Computed values

CdS (space group #160) | r2SCAN | conventional cell volume (hexagonal axes, Z = 12): 609.4 Å³ | volume per atom: 25.39 Å³
NaLiAl$_2$Te$_4$ (space group #82) | PET-OMAD-S+D3(BJ) (machine-learned potential) | conventional cell volume: 480.9 Å³ | number of formula units Z: 2
ordered CsCuCdSe$_{0.5}$S$_{1.5}$ (space group #8) | r²SCAN+rVV10 | conventional cell volume: 538.7 Å³ | number of atoms in the cell: 20 | volume per atom: 26.93 Å³
CaAl$_2$O$_4$ (space group #20) | r2SCAN | conventional cell volume: 362.6 Å³ | number of atoms in the cell: 28
MnCo$_2$Pt$_9$ (space group #123) | r2SCAN | conventional cell volume: 175.8 Å³ | number of atoms in the cell: 12 | volume per atom: 14.65 Å³
cubic SrCl$_2$ | PBE+D3(BJ) | conventional cell volume: 335.9 Å³ | number of formula units Z: 4
BeAl$_2$O$_4$ (space group #166) | HSE06 | conventional cell volume (hexagonal axes, 84 atoms): 679.6 Å³ | volume per atom: 8.090 Å³
Ta$_2$NbC$_3$ (space group #129) | r2SCAN | conventional cell volume: 134.0 Å³ | number of atoms in the cell: 12
CdMnO2 (space group C2/m) | PBE | conventional cell volume (8 atoms): 98.78 Å³
Sb$_2$Se$_5$ (space group #14) | r2SCAN | conventional cell volume: 939.4 Å³ | number of atoms in the cell: 28 | volume per atom: 33.55 Å³
YInGaSb3 (space group C2/m) | PBE | conventional cell volume: 663.2 Å³ | number of formula units Z: 4
La$_3$Zn$_3$SiGe$_2$ (space group #155) | r2SCAN | conventional cell volume (hexagonal axes, 27 atoms): 621.5 Å³ | volume per atom: 23.02 Å³
Rb$_2$Cu$_9$S$_6$ (space group #5) | r2SCAN | conventional cell volume: 596.0 Å³ | number of atoms in the cell: 34
Pb3GeSe4 (space group I4/mmm) | LAK | conventional cell volume: 475.5 Å³ | number of formula units Z: 2
diamond-cubic Ge (space group Fd-3m) | PBE | conventional cell volume: 191.2 Å³ | number of atoms in the cell: 8
MnTiN$_2$ (space group #156) | r2SCAN | conventional cell volume (4 atoms): 42.56 Å³
KSrCO$_3$F (space group #187) | PET-OMAD-S (machine-learned potential) | conventional cell volume (7 atoms): 111.2 Å³ | volume per atom: 15.89 Å³
La4YSe5 (space group I4/m) | r²SCAN+rVV10 | conventional cell volume (Z = 2): 544.0 Å³ | volume per atom: 27.20 Å³
ZnSnSe$_3$ (space group #148) | PBEsol | conventional cell volume (hexagonal axes): 734.5 Å³ | number of atoms in the cell: 30
In$_2$B$_2$As$_3$Sb (space group #42) | r2SCAN | conventional cell volume (32 atoms): 693.2 Å³ | volume per atom: 21.66 Å³
Er$_2$CoSn$_6$ (space group #65) | r²SCAN+rVV10 | conventional cell volume: 418.9 Å³ | number of formula units Z: 2
Nb (space group Cccm) | PET-OMat-S (machine-learned potential) | conventional cell volume: 225.2 Å³ | number of atoms in the cell: 12
HfZr (space group #187) | PBEsol | conventional cell volume: 44.14 Å³ | number of formula units Z: 1
CdGa$_2$Se$_2$ (space group #166) | PBEsol | conventional cell volume (hexagonal axes, 15 atoms): 390.2 Å³
Na$_2$LiTaS$_4$ (space group #111) | LDA | conventional cell volume (Z = 1): 266.6 Å³
Cs$_2$KCu$_2$Cl$_6$ (space group #12) | r²SCAN+rVV10 | conventional cell volume: 683.1 Å³ | number of atoms in the cell: 22
ZrSiC$_2$ (space group #156) | MACE-MPA-0 (machine-learned potential) | conventional cell volume: 161.7 Å³ | number of atoms in the cell: 12 | volume per atom: 13.47 Å³
Rb$_3$Bi$_3$Te$_2$SSe$_3$ (space group #8) | PET-OMat-S (machine-learned potential) | conventional cell volume (Z = 2): 835.0 Å³
RbAuF$_2$ (space group #166) | r2SCAN | conventional cell volume (hexagonal axes, 12 atoms): 310.9 Å³
SrSc2B2O7 (space group R32) | MACE-MPA-0+D3(BJ) (machine-learned potential) | conventional cell volume (hexagonal axes): 600.9 Å³ | number of atoms in the cell: 36
NaCoGeO$_4$ (space group #74) | r2SCAN | conventional cell volume (Z = 4): 289.0 Å³
LaAc (space group #123) | PBEsol | conventional cell volume: 75.67 Å³ | number of atoms in the cell: 2